With r²SCAN with spin–orbit coupling, we obtain for TlLaI (P-3m1) a valence-band spin-splitting energy of 0.00 meV, a spin-splitting parameter α of the valence band of 0.00 eV Å, a conduction-band spin splitting of 0.00 meV and a conduction-band spin-splitting coefficient α of 0.00 eV Å.

With r²SCAN with spin–orbit coupling, we obtain for tin(II) metaphosphate (Cc) a valence-band spin-splitting energy of 3 meV, a conduction-band spin splitting of 5 meV and a conduction-band spin-splitting coefficient α of 0.10 eV Å.

Calculations on NaAgBe2F6 (C2/c) with r²SCAN with spin–orbit coupling yield a valence-band spin-splitting energy of 0.00 meV, a spin-splitting parameter α of the valence band of 0.00 eV Å, a conduction-band spin splitting of 0.00 meV and a conduction-band spin-splitting coefficient α of 0.00 eV Å.

Calculations on C6H5NS4 (P2_1/c) with r²SCAN with spin–orbit coupling yield a valence-band spin-splitting energy of 0.00 meV, a spin-splitting parameter α of the valence band of 0.00 eV Å, a conduction-band spin splitting of 0.00 meV and a conduction-band spin-splitting coefficient α of 0.00 eV Å.

With r²SCAN with spin–orbit coupling, we obtain for Ba5In2P6 (Pbam) a valence-band spin-splitting energy of 0.00 meV, a spin-splitting parameter α of the valence band of 0.00 eV Å, a conduction-band spin splitting of 0.00 meV and a conduction-band spin-splitting coefficient α of 0.00 eV Å.

With r²SCAN with spin–orbit coupling, we obtain for NaLiB2N2H10 (P-1) a valence-band spin-splitting energy of 0.00 meV, a spin-splitting parameter α of the valence band of 0.00 eV Å, a conduction-band spin splitting of 0.00 meV and a conduction-band spin-splitting coefficient α of 0.00 eV Å.

With r²SCAN with spin–orbit coupling, we obtain for KSrBiHfO6 (F-43m) a valence-band spin-splitting energy of 0.00 meV and a conduction-band spin splitting of 0.00 meV.

With r²SCAN with spin–orbit coupling, we obtain for Mg2AlPaS6 (R3) a valence-band spin-splitting energy of 92 meV, a conduction-band spin splitting of 9 meV and a conduction-band spin-splitting coefficient α of 0.10 eV Å.